First-principles data

With DFT-r2SCAN, we obtain for MoNTa (P4/nmm) a c33 of 525.8 GPa, a c44 of 148.7 GPa, a Poisson's ratio from the Hill-averaged bulk and shear moduli of 0.266, an isotropic aggregate VP of 6.566 km s⁻¹, a vt (polycrystal) of 3.710 km s⁻¹ and an elastic-constant Debye temperature TD of 530.9 K.
Calculations on C3MoTa2V3 (P3m1) with PET-OMat-S (machine-learned potential) yield a formation energy from the elements of -0.47 eV atom⁻¹.
Calculations on BaYAgTe3 (P21/m) with r²SCAN+rVV10 yield a convex hull distance ΔE_hull of 8 meV/atom, an atomization energy per atom of 4.36 eV atom⁻¹, a density of 5.97 g cm⁻³ and an E_form (SOC) of -1.477 eV atom⁻¹.
Calculations on CsRbSb2Sn2 (P3m1) with DFT-r2SCAN yield a r²SCAN bandgap excluding SOC of 0.50 eV.
Calculations on Al2AsBi (I-42d) with DFT-PBEsol (remark: without LO-TO splitting) yield a highest optical phonon frequency at Γ of 348 cm-1.
With DFT-r2SCAN, we obtain for Pt14TiV (P4/mmm) a titanium 3d density of states at the Fermi energy per eV per titanium atom of 0.55, a vanadium 3d density of states at the Fermi energy per eV per vanadium atom of 1.55 and a platinum 5d density of states at the Fermi energy per eV per platinum atom of 0.97.
Calculations on electrons in SrAlGeF (P4/nmm) with r²SCAN + SOC (remark: The undoped crystal's own electrons and holes change the coefficient by 10 μV/K or more up to 10²⁰ per cm³ at 300 K, up to 10²⁰ at 600 K and up to 10²⁰ at 900 K, and the second set's often at heavier doping and lower temperature too. Those values, of which some even have their sign reversed, hang on the overlap, and on giving electrons and holes the same relaxation time. r2SCAN can close a real gap. HSE06 gives these bands no gap) yield a Seebeck coefficient at 900 K and a carrier concentration of 1e+18 cm⁻³ of 46 μV/K, a Seebeck coefficient at 900 K and a carrier concentration of 1e+19 cm⁻³ of 43 μV/K, a Seebeck coefficient at 900 K and a carrier concentration of 1e+20 cm⁻³ of 12 μV/K and a Seebeck coefficient at 900 K and a carrier concentration of 1e+21 cm⁻³ of -67 μV/K.
Calculations on Pt2Si3 (P63/mmc) (+0.5% uniaxial strain along [11-20]) with DFT-PBEsol yield a N(E) within ~0.2 eV of EF of 0.290 states/eV per atom, an E_strained − E_unstrained of 0.109 meV/atom and a σ (uniaxial, tension positive) of 0.468 GPa.
Calculations on AuLiO6Sr3 (R-3c) with DFT-r2SCAN yield a K/μ of 1.84, a vl of 5.33 km s⁻¹, a speed of sound (transverse waves) of 2.99 km s⁻¹, a mean sound speed of 3.33 km s⁻¹, a Debye temperature θD of 414 K and a lower limit of lattice thermal conductivity of 1.1 W/(m·K).
Calculations on Cd2Cl7Na3 (Cmc21) with DFT-r2SCAN yield a r²SCAN bandgap excluding SOC of 3.85 eV.
Calculations on CsMnICl2 (R-3m) with r²SCAN+U+rVV10 yield a valence-band hole effective mass within the ab plane of 1.1 m_e.
Calculations on Zn2Al3CrO8 (R-3m) (at 600 K) with r²SCAN+U yield a lattice thermal conductivity κL of an individual 100 nm crystallite along the a axis of 8.7 W/(m·K), a single-grain lattice thermal conductivity κl (b axis, 100 nm grain) of 8.7 W/(m·K) and a c-axis κph within one 100 nm crystallite of 9.0 W/(m·K).
With r²SCAN+rVV10, we obtain for lithium aluminium amide (P21/c) an Al quadrupolar coupling magnitude of 1.61 MHz and a highest pure quadrupole resonance frequency of aluminum of 0.435 MHz.
Calculations on CsH2NaPd (I4mm) (biaxial ε∥ = +0.75%, (001) plane) with DFT (LDA) yield an E_strained − E_unstrained of 0.312 meV/atom and a mean in-plane normal stress in the tension-positive convention of 0.328 GPa.
With DFT-r2SCAN, we obtain for Hf2MoAl (P4/mmm) a volume per atom of 18.6 A^3/atom.
With DFT-r2SCAN, we obtain for Ag2GeSe4Sr (I-4) a volume per atom of 29.1 A^3/atom.
With HISS+SOC, we obtain for Au2Li2O4PbSn (C2) an electron effective mass of 0.39 m_e.
With PET-OMat-S (machine-learned potential), we obtain for Cd3HgSe2Te2 (P3m1) a lowest zone-centre optic mode frequency (negative when imaginary) of 21.21 cm-1, a κl,avg (300 K) of 1.191 W/(m·K), a lattice contribution to the thermal conductivity normal to the c axis at 300 K of 1.281 W/(m·K), a c-axis component of the lattice thermal conductivity tensor at 300 K of 1.010 W/(m·K) and a κl,avg (300 K, no isotope scattering) of 1.198 W/(m·K).
Calculations on monocalcium aluminate (Cmcm) with TASK yield a harmonic average of the effective mass of holes over crystal directions of 1.213 m_e.
With r²SCAN+rVV10 with HSE06 band edges, we obtain for P4mm PbTiO3(100) on R-3m Bi2GeTe4(0001) a valence band offset (film relative to the substrate) of -0.74 eV.
With DFT-r2SCAN, we obtain for Cu3SSe3Ta (R3m) (remark: signs depend on the cell's orientation) a nonlinear optical coefficient d33 of -9.19 pm/V, a nonlinear optical coefficient d22 of 8.93 pm/V and a nonlinear optical coefficient d31 of 3.19 pm/V.
With DFT-r2SCAN, we obtain for PPtSn (P21/c) a volume per atom of 19.3 A^3/atom.
Calculations on Ru2ScSn (P4/mmm) with DFT-r2SCAN yield a minimum Ru–Sn interatomic distance of 2.76 angstrom and a minimum Sc–Ru interatomic distance of 2.76 angstrom.
With DFT-r2SCAN, we obtain for the a-ZrO2/Zr3Ir interface (remark: a learned potential made the glass) a work function Φ of the detached electrode of 3.44 eV and a work per unit area to separate the interface without relaxation of 3.79 J/m2.
Calculations on beryllium incorporated on the boron sublattice in BCoO3 (R-3c) (Δμ from equilibrium with the host's decomposition products) with r²SCAN with HSE06 band edges yield a formation energy E_f of the defect with charge -1 for a Fermi level at the top of the valence band of 3.61 eV.
Calculations on La6Rh2In (C2/m) with DFT-r2SCAN yield a free-carrier plasma frequency of 2.78 eV, an rms Fermi velocity ⟨v_F²⟩^(1/2) of 3.44 ×10⁵ m/s, a λ × ρ0 of 23.2 ×10⁻¹⁶ Ω m², a plasma frequency along the direction where it is lowest of 2.70 eV, a Drude plasma energy (maximum over directions) of 2.89 eV and a ρ0λ along the best axis of 21.6 ×10⁻¹⁶ Ω m².
Calculations on Se2V5 (I4/mmm) with optPBE-vdW yield a formation energy from the elements of -0.37 eV atom⁻¹.
Calculations on Br4K2Te (I4/mmm) with r²SCAN+rVV10 yield a Vzz(K) of 0.22 ×10²¹ V/m², a potassium electric field gradient (EFG) asymmetry parameter of 0.00, a K quadrupolar coupling magnitude of 0.314 MHz, a highest pure quadrupole resonance frequency of potassium of 0.157 MHz, a Vzz(Te) of -152 ×10²¹ V/m² and a tellurium electric field gradient (EFG) asymmetry parameter of 0.00.
Calculations on GeH2K3NO3 (P-1) (for T = 300 K) with DFT-r2SCAN yield a phonon frequency below which 50% of the heat is carried of 46 cm-1 and a phonon frequency below which 90% of the heat is carried of 137 cm-1.
With DFT-PBEsol, we obtain for AsGa5InSb5 (P3m1) a lowest zone-centre optic mode frequency (negative when imaginary) of 26.59 cm-1, a κl,avg (300 K) of 9.482 W/(m·K), a lattice contribution to the thermal conductivity normal to the c axis at 300 K of 10.89 W/(m·K) and a κl,avg (300 K, no isotope scattering) of 9.603 W/(m·K).
Calculations on Al2Zn15Zr2 (R-3m) with DFT-r2SCAN yield a mean Bader effective charge QB of Zr of 1.40 e, a mean Bader effective charge QB of Zn of -0.25 e and a mean Bader effective charge QB of Al of 0.46 e.
With PET-MAD-S 1.6 (machine-learned potential), we obtain for BaP2 (I41/amd) a formation energy from the elements of -0.87 eV atom⁻¹.